DFT results

We ran DFT (r2SCAN) on Co6 Ge1 Y12 in Im-3 and found that its ⟨V<sub>Bader</sub>⟩(Y) is 19.8 Å3, its ⟨V<sub>Bader</sub>⟩(Co) is 25.8 Å3 and its ⟨V<sub>Bader</sub>⟩(Ge) is 43.2 Å3.